Simulation summary

[HSE06] digallium pentatelluride (Ga2Te5) (I4/m): conventional cell volume (14 atoms) = 457.8 Å³
[AM05] AuCu (P-6m2): unit cell volume = 28.92 Å³, number of atoms in the cell = 2
[PET-OMAD-S (machine-learned potential)] InGaAl3N5 (R3m): unit-cell volume (hexagonal axes) = 348.4 Å³, number of atoms in the cell = 30
[r2SCAN] VRuIr2 (P4/mmm): conventional cell volume (4 atoms) = 54.72 Å³